Computed values

We ran r²SCAN on orthorhombic Y2InAs (#59) and found that its maximum local moment m_max is 0.15 μB, its μ_0M_s is 0.02 T, its magnitude of the spin polarisation of the Fermi-level density of states is 1 % and its energy of the lowest non-ferromagnetic order relative to the ferromagnetic state is 23 meV per magnetic atom.